Within BEEF-vdW, monoclinic KYCO<sub>3</sub>F<sub>2</sub> [Pm, monoclinic] is found to have a magnetic moment of 0.00 μB/formula unit.
Within r2SCAN+D3(BJ)-ATM, Mg2Ru3O8 [C2/m] (remark: other calculations of this phase find no net moment) is found to have a magnetic moment of 4.00 μB/formula unit.
Within LAK, cubic perovskite TlMnCl3 [Pm-3m] (remark: in its own antiferromagnetic order) is found to have a magnetic moment of 0.00 μB/formula unit.
Cs4IrS4 [C2/m] was studied in HISS (remark: not the ground state), where its magnetic moment equals 3.00 μB/formula unit.
Within r2SCAN, orthorhombic AlMoO<sub>4</sub> (aluminum molybdenum oxide) [Cmmm, orthorhombic] is found to have a magnetic moment of 0.00 μB/formula unit.
orthorhombic CaCO<sub>3</sub> [P2<sub>1</sub>2<sub>1</sub>2<sub>1</sub>, orthorhombic] was studied in r2SCAN, where its magnetic moment equals 0.00 μB/formula unit.
trigonal YCu<sub>3</sub>O<sub>6</sub> (yttrium copper oxide) [P31m, trigonal] was studied in r2SCAN, where its magnetic moment equals 0.00 μB/formula unit.
Rh6PbGe3Sb [P-6m2] was studied in r2SCAN, where its magnetic moment equals 0.00 μB/formula unit.
rhombohedral MnRh<sub>2</sub>Ga<sub>2</sub>Al<sub>2</sub> intermetallic [R-3m, rhombohedral] was studied in r2SCAN, where its magnetic moment equals 0.00 μB/formula unit.
orthorhombic CsUAuTe<sub>3</sub> (cesium uranium gold telluride) [Cmcm, orthorhombic] was studied in PBEsol (remark: other calculations of this phase find no net moment), where its magnetic moment equals 2.00 μB/formula unit.
Within r2SCAN+U, Sr2MnHfO6 [I4/m] is found to have a magnetic moment of 0.00 μB/formula unit.
Within r2SCAN, Hf6IrAs2 [P-62m] is found to have a magnetic moment of 0.00 μB/formula unit.
Within HSE06, K2LuScS4 [P-3m1] is found to have a magnetic moment of 0.00 μB/formula unit.
cubic PaCoGe (protactinium cobalt germanide) [F-43m, cubic] was studied in r2SCAN, where its magnetic moment equals 0.00 μB/formula unit.
Within HSE06, Sr2PdO3 [Immm] is found to have a magnetic moment of 0.00 μB/formula unit.
Within r2SCAN+rVV10, trigonal KCaCu<sub>2</sub>Sb<sub>2</sub> (potassium calcium copper antimonide) [P-3m1, trigonal] is found to have a magnetic moment of 0.00 μB/formula unit.
trigonal CsTaCl<sub>6</sub> (cesium tantalum chloride) [P312, trigonal] was studied in r2SCAN, where its magnetic moment equals 0.00 μB/formula unit.
monoclinic SrP<sub>2</sub>O<sub>6</sub> [C2, monoclinic] was studied in r2SCAN, where its magnetic moment equals 0.00 μB/formula unit.
CaZrSb [I4/mmm] was studied in r2SCAN, where its magnetic moment equals 0.00 μB/formula unit.
tetragonal Hg<sub>2</sub>SnF<sub>4</sub> (mercury tin fluoride) [I4/mmm, tetragonal] was studied in r2SCAN, where its magnetic moment equals 0.00 μB/formula unit.